{"compound": "Zn2FeZr6", "space_group": "P-62m", "method": "DFT (r2SCAN)", "bare Drude plasma energy [eV]": 3.02, "unscreened plasma energy (minimum over polarisation directions) [eV]": 2.31, "energy of the lowest-lying plasmon [eV]": 16.23, "solar energy absorption of an opaque layer [%]": 39, "T_lum (film thickness 10 nm) [%]": 22, "hyperbolic bandwidth [eV]": 0.00}
{"compound": "W5Ta6Ge", "space_group": "Immm", "method": "DFT (r2SCAN)", "bare Drude plasma energy [eV]": 4.05, "unscreened plasma energy (minimum over polarisation directions) [eV]": 3.73, "energy of the lowest-lying plasmon [eV]": 23.13, "solar energy absorption of an opaque layer [%]": 41, "T_lum (film thickness 10 nm) [%]": 17, "hyperbolic bandwidth [eV]": 0.00}
{"compound": "Sr4RhCuZn2", "space_group": "P-6m2", "method": "r2SCAN+rVV10", "bare Drude plasma energy [eV]": 3.05, "unscreened plasma energy (minimum over polarisation directions) [eV]": 2.88, "energy of the lowest-lying plasmon [eV]": 5.08, "localised surface plasmon Q factor (−ε1/ε2) for 633 nm light": 0.80, "solar energy absorption of an opaque layer [%]": 36, "T_lum (film thickness 10 nm) [%]": 46}
{"compound": "ZnCoCaP", "space_group": "P4/nmm", "method": "DFT (r2SCAN)", "bare Drude plasma energy [eV]": 5.10, "unscreened plasma energy (minimum over polarisation directions) [eV]": 2.32, "energy of the lowest-lying plasmon [eV]": 15.35, "localised surface plasmon Q factor (−ε1/ε2) for 633 nm light": 0.84, "solar energy absorption of an opaque layer [%]": 34, "T_lum (film thickness 10 nm) [%]": 40}